Calculated properties

ZrGe₂Si₃N₈ (Pm) by DFT (PBEsol) => unit-cell volume (Z = 1) 168.3 Å³
Ba2SrWS6 (C2/m) by r2SCAN meta-GGA => unit-cell volume 536.0 Å³, number of formula units Z 2
CrCmTeO₆ (P-31c) by r2SCAN+U => unit-cell volume 232.4 Å³, number of atoms in the cell 18
ZrSn₂O₆ (P-31m) by DFT (PBEsol) => unit-cell volume (9 atoms) 109.9 Å³
Sc₂HfZrO (P4/mmm) by r2SCAN meta-GGA => unit-cell volume 91.65 Å³, number of atoms in the cell 5
HgBiAs (P3m1) by DFT (PBEsol) => unit-cell volume (3 atoms) 79.28 Å³
Ru (R-3m) by DFT (PBEsol) => unit-cell volume (hexagonal axes, 9 atoms) 120.2 Å³
TaHfMoRh (P4mm) by r2SCAN meta-GGA => unit-cell volume (Z = 1) 67.62 Å³
TiZrN2 (P-6m2) by r2SCAN meta-GGA => unit-cell volume (4 atoms) 43.26 Å³
Ba₂₀OTe₁₉ (P-1) by r2SCAN+rVV10 => unit-cell volume 3426 Å³, number of atoms in the cell 80
Pb₂CN₂BrCl (Cm) by r2SCAN meta-GGA => unit-cell volume 316.4 Å³, number of formula units Z 2, volume per atom 22.60 Å³
HfGeCl₆ (R-3) by r2SCAN+rVV10 => unit-cell volume (hexagonal axes) 595.7 Å³, number of formula units Z 3